Simulation summary

C14 TiCr2 | PBEsol+DMFT at 600 K, paramagnetic | correlation-induced mass enhancement calculated with DMFT: 1.2 | Sommerfeld constant per formula unit calculated within DMFT: 4.9 mJ/(mol K²) | instantaneous local moment (DFT+DMFT): 1.98 Bohr magnetons | long-time μ_loc (DMFT): 0.1 Bohr magnetons | charge gap of the paramagnetic DMFT solution: 0.0 eV
CoRh2Se4 [Fd-3m, #227], double counting: fixed, kelvin: 600 | PBEsol+DMFT at 600 K with a fixed double counting, paramagnetic | correlation-induced mass enhancement calculated with DMFT: 3.5 | Sommerfeld constant per formula unit calculated within DMFT: 31.6 mJ/(mol K²) | largest screened local moment along one axis from paramagnetic DMFT: 1.6 Bohr magnetons | max. local √⟨m_z²⟩ (DMFT): 1.95 Bohr magnetons